Simulation summary

1. Ti4PdPt3Si4 (P-43m): DFT (PBEsol) volume of the conventional unit cell 199.0 Å³, number of formula units Z 1